Computed values

When Cs2NaVSe4 [P21/m] is calculated with DFT (r2SCAN), the r2SCAN gap without the coupling is 1.47 eV.
We ran DFT (r2SCAN) on Rb2K3NpO6 [C2/m] and found that its r2SCAN gap without the coupling is 1.59 eV.
We ran DFT (r2SCAN) on Y2PbAt2 [R-3m] and found that its r2SCAN gap without the coupling is 0.31 eV.
We ran DFT (r2SCAN) on SrAgIrF6 [P-31c] and found that its r2SCAN gap without the coupling is 2.32 eV.